We ran r2SCAN, harmonic on Ba$_{3}$ZnSb$_{2}$O$_{9}$ (space group #194) and found that its ratio of the lowest phonon gap's upper edge to its lower (1 if there is no gap) by r2SCAN is 1.05, its zero-point energy by r2SCAN is 55.1 meV per atom and its vibrational entropy at 298 K by r2SCAN is 376 J/(mol K).
We ran r2SCAN+rVV10, harmonic on BeSnP$_{2}$ (space group #122) and found that its ratio of the lowest phonon gap's upper edge to its lower (1 if there is no gap) by r2SCAN is 1.23, its zero-point energy by r2SCAN is 57.3 meV per atom and its vibrational entropy at 298 K by r2SCAN is 89.2 J/(mol K).